crystal  space group  theory  result
Fe2(O2)F5  Imma  r2SCAN+U  electron effective mass for density of states calculations 4.2 m₀; CB effective density of states at room temperature 2.1e+20 cm^-3; gap to the next-higher conduction band in the same spin channel 0.00 eV; separation between the spin-up and spin-down conduction band minima 0.18 eV; hole mass 0.51 m₀; hole density-of-states effective mass 4.2 m₀
Y2PmK3Te6  C2/m  r2SCAN+rVV10  electron effective mass for density of states calculations 1.4 m₀; CB effective density of states at room temperature 4e+19 cm^-3; energy difference between the first and second conduction bands 0.23 eV; hole mass 0.54 m₀; hole density-of-states effective mass 1.0 m₀; effective density of states for holes at room temperature 2.6e+19 cm^-3
MgCuO2  P21/m  r²SCAN  electron effective mass for density of states calculations 12 m₀; CB effective density of states at room temperature 1.1e+21 cm^-3; gap to the next-higher conduction band in the same spin channel 0.00 eV; hole mass 5.8 m₀; hole density-of-states effective mass 8.6 m₀; effective density of states for holes at room temperature 6.4e+20 cm^-3
ZnSiF6  P-31c  r²SCAN  electron effective mass for density of states calculations 0.57 m₀; CB effective density of states at room temperature 1.1e+19 cm^-3; energy difference between the first and second conduction bands 1.63 eV; hole mass 5.5 m₀; hole density-of-states effective mass 8.6 m₀; effective density of states for holes at room temperature 6.3e+20 cm^-3